| crystal | symmetry | case | method | remark | result |
|---|---|---|---|---|---|
| hexagonal Ni2 Sb1 Se2 | P63/mmc, No. 194 | - | r²SCAN+rVV10 | - | wavelength of the reflectance dip 720 nm; reflectivity at the dip 46 % |
| Zr3Ni2Zn3 | P-62m | - | DFT-r2SCAN | - | ε″ (interband, 3 eV) 13; ε″ (interband, 5 eV) 7.1 |
| monoclinic Ce2 N6 Sr3 U1 | C2/m, No. 12 | - | DFT-r2SCAN | - | Ce 5d orbital occupancy per atom 1.6; centroid of the occupied Ce 5d PDOS (EF = 0) -3.03 eV; Ce 4f orbital occupancy per atom 1.0; centroid of the occupied Ce 4f PDOS (EF = 0) -1.19 eV; U 6d orbital occupancy per atom 1.9; centroid of the occupied U 6d PDOS (EF = 0) -3.38 eV |
| Li2Be2S3 | R-3m | - | r²SCAN with the gap of HSE06, with independent particles | - | highest principal refractive index n_max (λ → ∞) 2.21; single-oscillator energy E0 7.1 eV |
| Si0.90625Ge0.09375/Si0.25Ge0.75 on Si0.75Ge0.25(001) | - | - | HSE06 + SOC | - | conduction band step from Si0.90625Ge0.09375 to Si0.25Ge0.75 0.355 eV; valence band step from Si0.25Ge0.75 to Si0.90625Ge0.09375 -0.614 eV; calculated band gap of Si0.90625Ge0.09375 0.986 eV; calculated band gap of Si0.25Ge0.75 0.728 eV |
| orthorhombic Ba4 Si3 Zn1 | Pmm2, No. 25 | - | DFT-r2SCAN | metallic, and in good metals electrons carry most of the heat | bulk/shear modulus ratio 1.60; P-wave velocity VP 3.40 km s⁻¹; S-wave velocity VS 1.98 km s⁻¹; average speed of sound 2.20 km s⁻¹; Debye temp. 204 K; glass limit of κ_lat 0.40 W/(m K) |
| cubic C1 Se2 | Pa-3, No. 205 | P = 6 GPa | vdW-DF2 | - | directionally averaged hole effective mass (harmonic mean) 0.726 m0 |
| orthorhombic Cr1 O4 Rb2 | Pnma, No. 62 | (100)-oriented surface, Rb-terminated, with O beneath, from the bulk band edges | DFT-HSE06 | - | E_vac − E_CBM 1.98 eV |
| baddeleyite-type HfO2 | - | defect pair of a Nb atom occupying a Hf lattice site and a Si atom occupying a Hf lattice site | DFT-HSE06 | - | charge-state transition level (+1/+2) referenced to the VBM 0.47 eV; charge-state transition level (+1/+2) under the CBM 5.22 eV; charge-state transition level (0/+1) referenced to the VBM 4.06 eV; charge-state transition level (0/+1) under the CBM 1.62 eV; charge-state transition level (-1/0) referenced to the VBM 4.40 eV; charge-state transition level (-1/0) under the CBM 1.29 eV |
| V3Mo2Rh | P4/mmm | - | DFT-r2SCAN | - | ħω_p (intraband, unscreened) 3.92 eV; smallest principal value of unscreened ħω_p 3.43 eV; lowest plasmon energy 11.18 eV; quasi-static Q_LSPR (−ε1/ε2) at 633 nm 0.31; fraction of incident sunlight absorbed by an opaque specimen 32 %; visible light transmittance of a 10 nm film 15 % |
| ScGeNbO6 | Pna21 | - | DFT-r2SCAN | - | magnetization M 0.00 μ_B/atom |
| rhombohedral Ca3 Na1 O6 Os1 | R-3c, No. 167 | 189Os Mössbauer spectrum | DFT-r2SCAN | - | δ(Os) relative to the ¹⁸⁹Ir source -0.27 mm/s |